First-principles data

| Formula | Space group | Case | Functional | Remark | Result | measured |
|---|---|---|---|---|---|---|
| Y2Au2In(110) surface | P4/mbm | outermost layer Y, subsurface 2 In | r2SCAN meta-GGA | - | work function 3.54 eV | - |
| low-temperature Ru2Ge3 | - | - | r2SCAN meta-GGA | - | energy above hull 0.0 meV/atom; cohesive energy 5.17 eV/atom; density 9.19 g/cm³ | density 9.23 g/cm³ (orthorhombic Ru2Ge3 type, X-ray density) |
| VCoGa2 | P4/mmm | - | r2SCAN meta-GGA | - | plasma frequency 3.50 eV; rms Fermi velocity 3.78 ×10⁵ m/s; resistivity times mean free path 16.2 ×10⁻¹⁶ Ω m²; lowest plasma frequency 3.40 eV; highest plasma frequency 3.70 eV; resistivity times mean free path along best axis 15.6 ×10⁻¹⁶ Ω m² | - |
| Ca6Si2NF | Fm-3m | - | r2SCAN meta-GGA | - | energy above hull 0.0 meV/atom; cohesive energy 3.99 eV/atom; density 2.53 g/cm³ | - |
| Ba2GeS4 | Pnma | - | r2SCAN and r2SCAN+rVV10 | - | static permittivity 15.4 | - |
| Ba2HfSe4 | I4/mmm | - | HSE06 + spin-orbit coupling | - | undoped Seebeck coefficient with scattering by density of states (600 K) -963 μV/K; undoped Seebeck coefficient with scattering by density of states (900 K) -663 μV/K | - |
| Nb3Mg/Al2O3 stack | - | - | r2SCAN meta-GGA | a learned potential made the glass; this method failed a lab check: effective work function on HfO₂ | effective work function 3.617 eV | - |
| Ga4Al2P4S3 | Cmc21 | - | r2SCANh | - | electronic permittivity 6.58; lowest optical vibration at Γ 70 cm⁻¹; highest vibration at Γ, with the longitudinal shift 555 cm⁻¹ | - |
| tetragonal Mo2N | - | - | PET-OMat-S (machine-learned potential) | - | lowest optical phonon at the zone centre (negative if imaginary) -65.75 cm⁻¹ | - |
| BiAlO3 | Pmc21 | - | r2SCAN meta-GGA | signs depend on the cell's orientation | piezoelectric stress coefficient (e15) 4.57 C/m²; piezoelectric stress coefficient (e24) 2.03 C/m²; piezoelectric stress coefficient (e31) 0.95 C/m²; piezoelectric stress coefficient (e32) 1.52 C/m²; piezoelectric stress coefficient (e33) 2.59 C/m² | - |
| ZrHf2S3Se3 | P3m1 | - | r2SCAN+rVV10 | - | mean electron mass 0.62 m_e | - |
| Hf2Bi | I4/mmm | - | r2SCAN+D4 | - | volume 23.4 Å³/atom | - |
| BaAuSe3 | P21/m | - | r2SCAN+rVV10 | - | volume 30.5 Å³/atom | - |
| Sr2Zn4In3Al | P-4m2 | - | r2SCAN meta-GGA | - | field gradient Vzz (Sr) 2.22 ×10²¹ V/m²; field gradient's asymmetry (Sr) 0.14; quadrupole coupling size (Sr) 16.4 MHz; highest NQR line (Sr) 2.73 MHz; field gradient Vzz (Al) -1.59 ×10²¹ V/m²; field gradient's asymmetry (Al) 0.00 | - |
| AgMg2InS4 | Cm | (001) surface | r2SCAN meta-GGA | - | surface energy 0.51 J/m2 | - |
| YTa2N4 | Cmcm | dilute Ti solute | r2SCAN meta-GGA | - | heat of solution of Ti -3.06 eV; heat of solution of Ti at saturation -0.20 eV; change of volume by one atom of Ti -1.9 Å³ | - |